| Formula | Space group | Case | Functional | Sommerfeld coefficient γ [mJ/(mol K²)] |
|---|---|---|---|---|
| intermetallic MgIrRhAl | #216 | - | PBEsol+DMFT | 2.524 |
| Rh2PtIn | I4/mmm | - | PBEsol+DMFT | 18.312 |
| molybdenum chromium ruthenium nitride Mo₂CrRuN₄ | #164 | (10-10) surface, film thickness 9.7 Å | PBEsol+DMFT | 18.160 |
| RuCo5Cu2 | Immm | - | PBEsol+DMFT | 133.84 |
| intermetallic Co₂Fe | #15 | -1.2% [010] uniaxial strain | PBEsol+DMFT | 31.41 |
| intermetallic CoSn₄ | #68 | in the AuSn₄ lattice | PBEsol+DMFT | 8.355 |
| MoSi₂C₃ | #44 | - | PBEsol+DMFT | 9.930 |
| intermetallic RuCo₄NiCu₂ | #71 | - | PBEsol+DMFT | 127.68 |
| intermetallic Er₂RuAu₃Sn₂ | #115 | - | PBEsol+DMFT | 15.576 |
| intermetallic PtPd₃Ni₄ | #139 | (001) biaxial strain, ε = +3% | PBEsol+DMFT | 89.36 |
| zirconium vanadium tungsten nitride ZrV₂WN₂ | #119 | - | PBEsol+DMFT | 9.288 |
| hafnium vanadium carbide Hf₂VC₃ | #164 | (10-10) surface, film thickness 10.9 Å | PBEsol+DMFT | 7.758 |
| intermetallic Zr₄Fe₂IrRh | #123 | - | PBEsol+DMFT | 41.176 |
| intermetallic Co₆Ga₂Al | #12 | - | PBEsol+DMFT | 162.99 |
| intermetallic Sc₃Ni₂Zn | #123 | - | PBEsol+DMFT | 10.146 |
| intermetallic CaFe₂Al₃ | #123 | - | PBEsol+DMFT | 58.776 |